| Compound | Space group | System | Method | Remark | Result |
|---|---|---|---|---|---|
| Hf$_{31.6}$Al$_{7.9}$O$_{31.5}$N$_{29}$ glass | - | - | r2SCAN+rVV10 | a learned potential made the glass; this method failed its lab check; its conductivities tend to be low | κ at room temperature in the Allen-Feldman model 0.782 W/m·K; heat diffusivity at room temperature 0.320 mm²/s |
| VWSi4 | #12 | - | r2SCAN meta-GGA | - | absorption cross section per unit volume of a small sphere in water from 400 to 700 nm 5.3 μm²/μm³; absorption cross section per unit volume of a small sphere in water from 700 to 1350 nm 5.2 μm²/μm³ |
| barium aluminum niobate | #225 | K substitutional on Ba (K_Ba) | DD-RSH-CAM | - | E(+/0) - E_VBM 1.06 eV; E_CBM - E(+/0) 4.50 eV; E(0/-) - E_VBM 1.19 eV; E_CBM - E(0/-) 4.37 eV |
| amorphous Se52Sb20Si17As11 | - | - | HSE06 hybrid DFT | a learned potential made the glass | calculated band gap (tail states excluded) 2.21 eV |
| InTi5Se2S6 | #12 | - | r2SCAN meta-GGA | - | B/G 1.59; longitudinal sound velocity 5.20 km s⁻¹; S-wave velocity V_S 3.04 km s⁻¹; average elastic wave velocity v_m 3.37 km s⁻¹; Θ_D 374 K; minimal lattice thermal conductivity (k_min) 0.87 W/m·K |
| NbIrSi | #62 | p-type carriers | HSE06 + spin-orbit coupling | - | thermopower at room temperature for a doping level of 1e+18 cm⁻³ -1 μV/K; thermopower at room temperature for a doping level of 1e+19 cm⁻³ -1 μV/K; thermopower at room temperature for a doping level of 1e+20 cm⁻³ 0 μV/K; thermopower at room temperature for a doping level of 1e+21 cm⁻³ -1 μV/K |
| Na2HI | P4/nmm | - | r2SCAN meta-GGA | - | V_zz(H) -0.017 ×10²¹ V/m²; EFG asymmetry parameter η at the H site 0.00; magnitude of the H quadrupole coupling constant 0.0012 MHz; highest nuclear quadrupole resonance frequency of hydrogen 0.0009 MHz; V_zz(I) -2.02 ×10²¹ V/m²; EFG asymmetry parameter η at the I site 0.00 |
| a-B0.9Pr0.1O1.5/GaN | - | - | r2SCAN with hybrid band edges | a learned potential made the glass; 4f levels left out | valence-edge offset (barrier for holes) 1.628 eV |
| KTlO | #12 | -3.6% [010] uniaxial strain, lateral dimensions fixed | DD-PBE0 | - | calculated minimum vertical band gap 2.808 eV |
| Bi2FeAlO6 | R3 | - | r2SCAN + spin-orbit coupling | - | MAE density 0.095 MJ/m³; magnetic anisotropy energy (MAE) 0.071 meV per magnetic atom |
| MnCoAl12 | #38 | - | r2SCAN meta-GGA | - | mean net atomic charge of Co from Bader analysis -4.52 e; mean net atomic charge of Al from Bader analysis 0.72 e |
| Nb2HfC3 | #71 | - | DFT (PBEsol) | - | wavenumber of the lowest-lying optical phonon at the Brillouin zone centre (negative if imaginary) 171.4 cm^-1; electron-phonon coupling constant λ 0.592; electronic mean free path ℓ at room temperature 5.494 nm |